DFT results

According to r²SCAN, Na3Ag3W2O6F6 (space group R-3) has a mean Bader basin volume (Na) of 8.5 Å³, a mean Bader basin volume (Ag) of 18.7 Å³, a mean Bader basin volume (W) of 8.9 Å³, a mean Bader basin volume (O) of 14.0 Å³ and a mean Bader basin volume (F) of 14.4 Å³.
According to r²SCAN, Ti2Fe3Ge (titanium iron germanide) (space group #194) has a field gradient Vzz (Ge) of -6.01 ×10²¹ V/m², a field gradient's asymmetry (Ge) of 0.00, a quadrupole coupling size (Ge) of 28.5 MHz and a highest NQR line (Ge) of 4.75 MHz.
At the r²SCAN level, Mg2AuGe (magnesium gold germanide) (space group #123) shows a formation energy of -0.3 eV/atom.
According to r2SCAN+rVV10, LaSc2Te4 (lanthanum scandium telluride) (space group #63) has a shear modulus of 27 GPa and a Young's modulus of 69 GPa.
According to r²SCAN, CuNi5Se8 (copper nickel selenide) (space group #216) has a states at the Fermi level of 0.51 per eV per atom.
At the r²SCAN level, ordered V2Ge0.5Si0.5N (space group #187) shows a log moment slope with log volume of 3.82 and a hydrostatic bulk modulus of 169 GPa.
At the r²SCAN level, CoPtNi6Si8 (cobalt platinum nickel silicide) (space group #6) (-3% biaxial strain parallel to (001)) shows a lattice constant a of 5.504 Å, a lattice constant b of 3.266 Å, a lattice constant c of 10.62 Å, a density of 7.230 g/cm³, a mean distance to the nearest neighbour of 2.263 Å and a shortest distance from Ni to its first shell of neighbours of 2.246 Å.
At the r²SCAN level, BaCa4Ge3 (barium calcium germanide) (space group #123) shows a mean Bader basin volume (Ba) of 32.6 Å³, a mean Bader basin volume (Ca) of 16.8 Å³ and a mean Bader basin volume (Ge) of 48.6 Å³.
According to r²SCAN, TlPr(SO4)2 (space group #148) (remark: 4f levels left out) has an energy above hull of 22 meV/atom, a density of 4.71 g/cm³ and a formation energy with spin-orbit coupling of -1.994 eV/atom.
According to HSE, Ba8Fe8O21 (barium iron oxide) (space group #1) has a sizes of the largest moments within atomic spheres (Fe) of 3.94 μB and a sizes of the largest moments within atomic spheres (O) of 0.25 μB.
According to r2SCAN+rVV10, ordered Cs1.5Rb0.5ZnCl4 (space group #164) has a nearest neighbours (Zn–Cl) of 2.20 Å, a nearest neighbours (Rb–Cl) of 3.04 Å and a nearest neighbours (Cs–Cl) of 3.28 Å.
According to r²SCAN, V6FeAl intermetallic (space group #200) has an absorption of a small sphere in water (400 to 700 nm) of 11 μm²/μm³ and an absorption of a small sphere in water (700 to 1350 nm) of 2.8 μm²/μm³.
According to r2SCAN+D3(BJ), CdIn2O4 (cadmium indium oxide) (space group #160) has a theoretical band gap of 0.9 eV.
At the r²SCAN level, ordered Rb2Sr2As0.5P0.5Bi (space group #107) shows a mean electron effective mass of 0.21 m_e.
At the PBEsol on HSE06 bands with spin–orbit coupling level, holes in GaAlSb2 (space group P-4m2) shows a density of states mass of all valleys at 300 K of 0.47 m_e, an effective density of states at 300 K of 0.81 ×10¹⁹ per cm³, a modelled Seebeck coefficient at 1e18 per cm3 at 300 K of 370 μV/K, a modelled highest power factor at 300 K of 33 μW/(cm K²), an electronic permittivity of 12.1 and a static permittivity of 13.4.
At the r2SCAN+rVV10 level, a (21-30) slab of greenockite (CdS) (outermost layer CdS, subsurface CdS, from the bulk band edges) shows a surface ionization energy of 6.3 eV. In experiments on CdS (P63mc), the surface ionisation energy is 7.21 eV.